{"compound": "SnAlF₅", "space_group": "Imma, No. 74", "method": "r²SCAN+rVV10", "net magnetic moment per formula unit [μB]": 0.00}
{"compound": "RhWB₃", "space_group": "P6₃mc, No. 186", "method": "DFT (r2SCAN)", "net magnetic moment per formula unit [μB]": 0.00}